First-principles data

orthorhombic Ca2NiPd (Immm, no. 71); DFT (r2SCAN); conventional cell volume 165.0 Å³; number of formula units Z 2
rhombohedral Zn2P2Se6 (R-3, no. 148); r2SCANh; volume of the conventional unit cell (hexagonal axes, Z = 3) 719.1 Å³
tetragonal Cd8SeTe7 (P-42m, no. 111); DFT (PBEsol); cell volume (16 atoms) 533.6 Å³
triclinic AlGa3P4S12Se4 (P1, no. 1); PET-MAD-S 1.6+D3(BJ) (machine-learned potential); volume of the unit cell (24 atoms) 553.5 Å³
Bi4Ge4O10(BO4)(AsO4) (P-1); hybrid DFT (HSE06); unit cell volume (56 atoms) 823.8 Å³; volume per atom 14.71 Å³
monoclinic ZrPtSSe3 (Pm, no. 6); DFT (LDA); unit-cell volume 123.2 Å³; number of formula units Z 1; volume per atom 20.54 Å³
A15 V3Au (Pm-3n); DFT (PBEsol); volume of the unit cell 111.2 Å³; number of formula units Z 2
rhombohedral In5N2P2As (R3m, no. 160); PET-OMat-S (machine-learned potential); unit cell volume (hexagonal axes) 678.8 Å³; number of atoms in the cell 30
CeMg2Si2-type BaPd2As2; DFT (r2SCAN); unit-cell volume (5 atoms) 111.4 Å³
cubic TiAg2In (Fm-3m, no. 225); DFT (PBEsol); cell volume V (16 atoms) 280.1 Å³
monoclinic Tl2Pb2Se3 (C2/m, no. 12); DFT (r2SCAN); cell volume 444.6 Å³; number of formula units Z 2
tetragonal SiS2; r2SCAN+D4; cell volume V (Z = 4) 261.2 Å³; volume per atom 21.77 Å³